Simulation summary

We ran r2SCAN+rVV10 on triclinic C10H12AgF3N2O2 (P-1) and found that its 2p orbital population per N atom (occupied states) is 3.6, its DOS-weighted average of E − E_VBM over occupied N 2p states is -4.96 eV, its 1s orbital population per H atom (occupied states) is 0.7, its DOS-weighted average of E − E_VBM over occupied H 1s states is -5.37 eV, its 2p orbital population per F atom (occupied states) is 5.1 and its DOS-weighted average of E − E_VBM over occupied F 2p states is -6.45 eV.
When tetragonal PaIrPd2 (P4/mmm) is calculated with r2SCAN meta-GGA, the 4d orbital population per Pd atom (occupied states) is 9.1 and the EF-referenced center of mass of the occupied Pd 4d partial DOS is -4.16 eV.
When tetragonal YAu2Ga2 (I4/mmm) is calculated with r2SCAN meta-GGA, the 4d orbital population per Y atom (occupied states) is 1.9, the EF-referenced center of mass of the occupied Y 4d partial DOS is -2.65 eV, the 5d orbital population per Au atom (occupied states) is 9.5, the EF-referenced center of mass of the occupied Au 5d partial DOS is -5.32 eV, the 4s orbital population per Ga atom (occupied states) is 1.2 and the EF-referenced center of mass of the occupied Ga 4s partial DOS is -6.65 eV.
When LaAu3Ga3 (Pmmn) is calculated with r2SCAN meta-GGA, the 5d orbital population per La atom (occupied states) is 2.1, the EF-referenced center of mass of the occupied La 5d partial DOS is -2.95 eV, the 4f orbital population per La atom (occupied states) is 0.2, the EF-referenced center of mass of the occupied La 4f partial DOS is -2.05 eV, the 5d orbital population per Au atom (occupied states) is 9.5 and the EF-referenced center of mass of the occupied Au 5d partial DOS is -5.20 eV.
We ran r2SCAN meta-GGA on HfTi3As4 (P3m1) and found that its 5d orbital population per Hf atom (occupied states) is 3.1, its 3d orbital population per Ti atom (occupied states) is 2.9, its EF-referenced center of mass of the occupied Ti 3d partial DOS is -2.50 eV, its 4s orbital population per As atom (occupied states) is 1.6, its EF-referenced center of mass of the occupied As 4s partial DOS is -11.79 eV and its 4p orbital population per As atom (occupied states) is 3.8.
When orthorhombic Ru3Rh (Pmmn) is calculated with r2SCAN meta-GGA, the 4d orbital population per Ru atom (occupied states) is 7.1, the EF-referenced center of mass of the occupied Ru 4d partial DOS is -3.31 eV, the 4d orbital population per Rh atom (occupied states) is 8.1 and the EF-referenced center of mass of the occupied Rh 4d partial DOS is -3.63 eV.
We ran r2SCAN meta-GGA on triclinic PdPt6B3 (P1) and found that its 4d orbital population per Pd atom (occupied states) is 9.3, its EF-referenced center of mass of the occupied Pd 4d partial DOS is -2.54 eV, its 5d orbital population per Pt atom (occupied states) is 8.9, its EF-referenced center of mass of the occupied Pt 5d partial DOS is -3.85 eV, its 2p orbital population per B atom (occupied states) is 2.4 and its EF-referenced center of mass of the occupied B 2p partial DOS is -5.47 eV.
When monoclinic C15H11I2MnN3 (C2/c) is calculated with r2SCAN+rVV10, the 3d orbital population per Mn atom (occupied states) is 5.3, the DOS-weighted average of E − E_VBM over occupied Mn 3d states is -2.22 eV, the 2p orbital population per C atom (occupied states) is 2.6, the DOS-weighted average of E − E_VBM over occupied C 2p states is -5.90 eV, the 2p orbital population per N atom (occupied states) is 3.4 and the DOS-weighted average of E − E_VBM over occupied N 2p states is -5.29 eV.
When hexagonal Zr3Fe2Zn3 (P-62m) is calculated with r2SCAN meta-GGA, the 4d orbital population per Zr atom (occupied states) is 3.4, the EF-referenced center of mass of the occupied Zr 4d partial DOS is -2.08 eV, the 3d orbital population per Fe atom (occupied states) is 6.8, the EF-referenced center of mass of the occupied Fe 3d partial DOS is -2.47 eV, the 3d orbital population per Zn atom (occupied states) is 9.9 and the EF-referenced center of mass of the occupied Zn 3d partial DOS is -7.35 eV.
We ran r2SCAN meta-GGA on La6CO2N2 (C2/m) and found that its 2p orbital population per O atom (occupied states) is 4.8, its EF-referenced center of mass of the occupied O 2p partial DOS is -4.74 eV, its 2p orbital population per N atom (occupied states) is 3.9 and its EF-referenced center of mass of the occupied N 2p partial DOS is -2.92 eV.
When orthorhombic RbBr·H2O (Pmma) is calculated with r2SCAN+rVV10, the 4p orbital population per Br atom (occupied states) is 5.7 and the DOS-weighted average of E − E_VBM over occupied Br 4p states is -0.33 eV.
When hexagonal Eu3Cu8Sn4 (P63mc) is calculated with r2SCAN meta-GGA, the 5s orbital population per Sn atom (occupied states) is 1.4, the EF-referenced center of mass of the occupied Sn 5s partial DOS is -7.78 eV, the 5p orbital population per Sn atom (occupied states) is 3.2 and the EF-referenced center of mass of the occupied Sn 5p partial DOS is -2.75 eV.